Calculated properties

Ac2AgOsO8 in P-1, triclinic, 189Os Mössbauer parameters | DFT (r2SCAN) | isomer shift δ at the Os site referred to the iridium-189 source: -2.16 mm/s
TiRuOsSi in F-43m, cubic, 189Os Mössbauer parameters | DFT (r2SCAN) | isomer shift δ at the Os site referred to the iridium-189 source: 0.32 mm/s | eQV_zz(Os): 0.00 mm/s
filled skutterudite BaOs4Sb12, 189Os Mössbauer parameters | DFT (r2SCAN) | isomer shift δ at the Os site referred to the iridium-189 source: 0.82 mm/s
PbCoOsO6 in P312, trigonal, 189Os Mössbauer parameters | DFT (r2SCAN) | isomer shift δ at the Os site referred to the iridium-189 source: -1.45 mm/s
HfOsP in P-62m, hexagonal, 189Os Mössbauer parameters | DFT (r2SCAN) | isomer shift δ at the Os site referred to the iridium-189 source: 0.47 mm/s